Fm-3m Co(111) on R-3m Sb2Te3(0001) / r2SCAN+rVV10 / minimum atom–atom distance between film and substrate 2.62 Å / interface dipole potential 0.88 eV
Im-3m Nb(111)/P-1 In4Sn3O12(001) / r2SCAN+rVV10 / minimum atom–atom distance between film and substrate 2.01 Å / interface dipole potential -0.79 eV
Fm-3m VN(100)/Cmmm Ta5B6(010) / r2SCAN+rVV10 / minimum atom–atom distance between film and substrate 1.58 Å
P6_3/mmc TaS2(0001)/Fm-3m CeO2(111) / r2SCAN+rVV10 / minimum atom–atom distance between film and substrate 3.03 Å / interface dipole potential 0.13 eV